{"formula": "Li6AgCd2", "sg": "R-3m", "xc": "r²SCAN", "magnetic moment [μB per formula unit]": 0.00}